Calculated properties

Zr$_{6}$P$_{2}$S (space group C2/m, No. 12) was studied in DFT-r2SCAN, where its ε$_{2}$ at 3 eV excluding the intraband (Drude) term equals 13 and its ε$_{2}$ at 5 eV excluding the intraband (Drude) term equals 9.6.

Within DFT-r2SCAN, Sn$_{3}$InIr$_{4}$Y$_{2}$ (space group P-4m2, No. 115) is found to have an ε$_{2}$ at 3 eV excluding the intraband (Drude) term of 12 and an ε$_{2}$ at 5 eV excluding the intraband (Drude) term of 7.8.

GaPtSc$_{4}$O (space group Cmcm, No. 63) was studied in DFT-r2SCAN, where its ε$_{2}$ at 3 eV excluding the intraband (Drude) term equals 11 and its ε$_{2}$ at 5 eV excluding the intraband (Drude) term equals 9.4.

Within DFT-r2SCAN, In$_{2}$PtMg$_{6}$ (space group P-62m, No. 189) is found to have an ε$_{2}$ at 0.5 eV excluding the intraband (Drude) term of 72, an ε$_{2}$ at 0.75 eV excluding the intraband (Drude) term of 83, an ε$_{2}$ at 1 eV excluding the intraband (Drude) term of 53, an ε$_{2}$ at 1.25 eV excluding the intraband (Drude) term of 39, an ε$_{2}$ at 1.5 eV excluding the intraband (Drude) term of 32 and an ε$_{2}$ at 2 eV excluding the intraband (Drude) term of 22.

In$_{4}$Zn$_{2}$Ca$_{3}$ (space group C2/m, No. 12) was studied in DFT-r2SCAN, where its ε$_{2}$ at 3 eV excluding the intraband (Drude) term equals 14 and its ε$_{2}$ at 5 eV excluding the intraband (Drude) term equals 4.4.

Within DFT-r2SCAN, RhNiSi (space group Pnma, No. 62) is found to have an ε$_{2}$ at 0.5 eV excluding the intraband (Drude) term of 49, an ε$_{2}$ at 0.75 eV excluding the intraband (Drude) term of 45, an ε$_{2}$ at 1 eV excluding the intraband (Drude) term of 32, an ε$_{2}$ at 1.25 eV excluding the intraband (Drude) term of 22, an ε$_{2}$ at 1.5 eV excluding the intraband (Drude) term of 18 and an ε$_{2}$ at 2 eV excluding the intraband (Drude) term of 22.

Within DFT-r2SCAN, PtIr$_{5}$ (space group Cmmm, No. 65) is found to have an ε$_{2}$ at 3 eV excluding the intraband (Drude) term of 17 and an ε$_{2}$ at 5 eV excluding the intraband (Drude) term of 5.8.

SnZnIrRh (space group F-43m, No. 216) was studied in DFT-r2SCAN, where its ε$_{2}$ at 0.5 eV excluding the intraband (Drude) term equals 23, its ε$_{2}$ at 0.75 eV excluding the intraband (Drude) term equals 25, its ε$_{2}$ at 1 eV excluding the intraband (Drude) term equals 22, its ε$_{2}$ at 1.25 eV excluding the intraband (Drude) term equals 20, its ε$_{2}$ at 1.5 eV excluding the intraband (Drude) term equals 18 and its ε$_{2}$ at 2 eV excluding the intraband (Drude) term equals 16.

Sn$_{12}$Ag$_{4}$Ca (space group Im-3, No. 204) was studied in DFT-r2SCAN, where its ε$_{2}$ at 0.5 eV excluding the intraband (Drude) term equals 125, its ε$_{2}$ at 0.75 eV excluding the intraband (Drude) term equals 102, its ε$_{2}$ at 1 eV excluding the intraband (Drude) term equals 69, its ε$_{2}$ at 1.25 eV excluding the intraband (Drude) term equals 61, its ε$_{2}$ at 1.5 eV excluding the intraband (Drude) term equals 45 and its ε$_{2}$ at 2 eV excluding the intraband (Drude) term equals 23.

Sc5AgGa4 (space group P4/mmm) was studied in DFT-r2SCAN, where its ε$_{2}$ at 0.5 eV excluding the intraband (Drude) term equals 33, its ε$_{2}$ at 0.75 eV excluding the intraband (Drude) term equals 30, its ε$_{2}$ at 1 eV excluding the intraband (Drude) term equals 33, its ε$_{2}$ at 1.25 eV excluding the intraband (Drude) term equals 42, its ε$_{2}$ at 1.5 eV excluding the intraband (Drude) term equals 35 and its ε$_{2}$ at 2 eV excluding the intraband (Drude) term equals 22.

Ni$_{3}$Ca$_{2}$Si$_{2}$ (space group C2/m, No. 12) was studied in DFT-r2SCAN, where its ε$_{2}$ at 3 eV excluding the intraband (Drude) term equals 9.3 and its ε$_{2}$ at 5 eV excluding the intraband (Drude) term equals 5.2.

antiperovskite PdNi$_{3}$N was studied in DFT-r2SCAN, where its ε$_{2}$ at 0.5 eV excluding the intraband (Drude) term equals 81, its ε$_{2}$ at 0.75 eV excluding the intraband (Drude) term equals 47, its ε$_{2}$ at 1 eV excluding the intraband (Drude) term equals 33, its ε$_{2}$ at 1.25 eV excluding the intraband (Drude) term equals 21, its ε$_{2}$ at 1.5 eV excluding the intraband (Drude) term equals 14 and its ε$_{2}$ at 2 eV excluding the intraband (Drude) term equals 11.

PtPd$_{2}$Ca$_{3}$ (space group Cmmm, No. 65) was studied in DFT-r2SCAN, where its ε$_{2}$ at 3 eV excluding the intraband (Drude) term equals 5.2 and its ε$_{2}$ at 5 eV excluding the intraband (Drude) term equals 3.5.

NiYGe$_{3}$ (space group Cmmm, No. 65) was studied in DFT-r2SCAN, where its ε$_{2}$ at 3 eV excluding the intraband (Drude) term equals 15 and its ε$_{2}$ at 5 eV excluding the intraband (Drude) term equals 11.

Within DFT-r2SCAN, LaYAu2Ge2 (space group P3m1) is found to have an ε$_{2}$ at 3 eV excluding the intraband (Drude) term of 14 and an ε$_{2}$ at 5 eV excluding the intraband (Drude) term of 8.7.

Within DFT-r2SCAN, YAg2Zn5 (space group Immm) is found to have an ε$_{2}$ at 0.5 eV excluding the intraband (Drude) term of 90, an ε$_{2}$ at 0.75 eV excluding the intraband (Drude) term of 64, an ε$_{2}$ at 1 eV excluding the intraband (Drude) term of 52, an ε$_{2}$ at 1.25 eV excluding the intraband (Drude) term of 32, an ε$_{2}$ at 1.5 eV excluding the intraband (Drude) term of 23 and an ε$_{2}$ at 2 eV excluding the intraband (Drude) term of 15.